DFT results

Calculations on InGaSe₂ (R3m, no. 160) with r2SCAN+rVV10 yield a net moment per formula unit of 0.00 μB.

Calculations on Ti₅Ga₂C₃ (R-3m, no. 166) with r2SCAN yield a magnetic moment of 0.00 μB per formula unit.